{"compound": "InF3", "space_group": "R-3c", "method": "GGA-PBEsol", "cell volume V (hexagonal axes, 24 atoms) [Å³]": 365.8, "volume per atom [Å³]": 15.24}
{"compound": "cubic perovskite TlMnCl3", "space_group": "Pm-3m", "method": "LAK", "unit cell volume [Å³]": 129.3, "number of atoms in the cell": 5}
{"compound": "LiPt2Cu", "space_group": "R3m", "method": "r²SCAN", "cell volume V (hexagonal axes, 12 atoms) [Å³]": 163.9}
{"compound": "Co2Zr3Ge4", "space_group": "C2/m", "method": "GGA-PBEsol", "unit-cell volume [Å³]": 287.9, "number of atoms in the cell": 18}
{"compound": "Zr2N2S", "space_group": "I4/mmm", "method": "GGA-PBEsol", "cell volume (Z = 2) [Å³]": 202.4, "volume per atom [Å³]": 20.24}
{"compound": "FeSeS", "space_group": "P213", "method": "GGA-PBEsol", "conventional cell volume [Å³]": 167.0, "number of atoms in the cell": 12}
{"compound": "CsGdO2", "space_group": "P63/mmc", "method": "SOGGA", "unit cell volume [Å³]": 147.1, "number of atoms in the cell": 8}
{"compound": "NaTi3N4", "space_group": "R-3m", "method": "r²SCAN", "conventional cell volume (hexagonal axes, 24 atoms) [Å³]": 247.4}